Calculated properties

According to r²SCAN+rVV10, orthorhombic LiSr$_{4}$BiTe$_{3}$ (Pmmn, No. 59) has a unit cell volume of 625.3 Å³ and a number of atoms in the cell of 18.
At the r2SCAN level, orthorhombic Y$_{3}$CBi (Cmmm, No. 65) shows a conventional cell volume of 486.4 Å³, a number of formula units Z of 4 and a volume per atom of 24.32 Å³.
According to r²SCAN+rVV10, triclinic K$_{2}$NaAl$_{3}$Sn$_{15}$ (P1, No. 1) has a volume of the conventional unit cell of 674.9 Å³ and a number of atoms in the cell of 21.
According to r2SCAN, Ba3ThB24 (Im-3m) has a unit-cell volume of 599.2 Å³, a number of formula units Z of 2 and a volume per atom of 10.70 Å³.
At the PET-OMAD-S (machine-learned potential) level, Sc3NiPt2 (P-3m1) shows a volume of the conventional unit cell of 100.2 Å³, a number of atoms in the cell of 6 and a volume per atom of 16.70 Å³.
According to r²SCAN+rVV10, tetragonal AgPuTe$_{2}$ (P-42$_{1}$m, No. 113) has a conventional cell volume of 244.6 Å³ and a number of formula units Z of 2.
According to HSE06, triclinic TlInP$_{2}$Se$_{6}$ (P-1, No. 2) (remark: it relaxed far from the starting structure) has a unit cell volume of 605.6 Å³, a number of atoms in the cell of 20 and a volume per atom of 30.28 Å³.
According to r²SCAN+rVV10, Tl2Ni2BrCl5 (P4/mmm) has a volume of the unit cell of 224.9 Å³, a number of formula units Z of 1 and a volume per atom of 22.49 Å³.